Simulation summary

[r²SCAN] CaLaAgF6 in P-6: unit cell volume = 123.4 Å³, number of formula units Z = 1
[GGA-PBEsol] WC-type ZrS: unit cell volume = 34.59 Å³, number of formula units Z = 1
[DFT-LDA] β-Ga₂O₃ in C2/m: unit cell volume = 212.0 Å³, number of atoms in the cell = 20, volume per atom = 10.60 Å³
[PET-MAD-S 1.6 (machine-learned potential)] tetragonal Ga₃Al₂N₂As₃ in I4̄m2: unit cell volume (20 atoms) = 345.9 Å³
[MACE-MPA-0 (machine-learned potential)] trigonal intermetallic RuCoNi in P3m1: unit cell volume (Z = 1) = 36.58 Å³
[GGA-PBE] GaAlSbAs in Cm: unit cell volume = 427.2 Å³, number of atoms in the cell = 16
[SevenNet-l3i5+D3(BJ) (machine-learned potential)] Cd3Hg5O8 in P1: unit cell volume = 241.7 Å³, number of atoms in the cell = 16, volume per atom = 15.11 Å³
[BLYP] rock-salt YbAs: unit cell volume (Z = 4) = 208.0 Å³
[GGA-PBEsol] HfRe in Pm-3m: unit cell volume = 34.04 Å³, number of formula units Z = 1
[r²SCAN] AlZr6N4 in P63/mmc: unit cell volume (22 atoms) = 324.5 Å³
[OFR2] orthorhombic BaCaCu₄Si₄N₂ in Cmmm: unit cell volume (24 atoms) = 372.0 Å³
[GGA-PBEsol] YRh4Ge2 in P42/mnm: unit cell volume = 221.9 Å³, number of atoms in the cell = 14
[r²SCAN] orthorhombic iron ruthenium silicide (FeRuSi) in Cmcm: unit cell volume (12 atoms) = 149.4 Å³
[OFR2] HfZr3Pd8 in Immm: unit cell volume (24 atoms) = 402.5 Å³, volume per atom = 16.77 Å³
[PET-OMat-S (machine-learned potential)] rock-salt CsBr in Fm-3m: unit cell volume = 404.8 Å³, number of atoms in the cell = 8
[PET-OMat-S+D3(BJ) (machine-learned potential)] monoclinic MgPbZn₂Se₂S₂ in Cm: unit cell volume = 363.6 Å³, number of atoms in the cell = 16
[r2SCAN+SOC] BaCuZn3 in I4mm: unit cell volume = 210.0 Å³, number of formula units Z = 2
[vdW-DF2] rock-salt VN in Fm3̄m: unit cell volume = 75.52 Å³, number of atoms in the cell = 8
[r2SCAN+U] triclinic Sr₁₅BeCo₈Nb₈O₄₈ in P1: unit cell volume = 937.6 Å³, number of atoms in the cell = 80, volume per atom = 11.72 Å³
[GGA-PBEsol] LaGa2 in P6/mmm: unit cell volume (3 atoms) = 69.24 Å³, volume per atom = 23.08 Å³
[GGA-PBE] SnSSe in I212121: unit cell volume = 392.6 Å³, number of atoms in the cell = 12, volume per atom = 32.72 Å³
[GFN1-xTB (tight binding)] zinc-blende SiGe: unit cell volume = 185.1 Å³, number of formula units Z = 4
[r2SCAN+U] tetragonal magnesium zinc manganese oxide (Mg₆ZnMnO₈) in P4/mmm: unit cell volume (Z = 1) = 153.9 Å³
[GGA-PBEsol] Ni2BiBr in P-4m2: unit cell volume (4 atoms) = 83.73 Å³, volume per atom = 20.93 Å³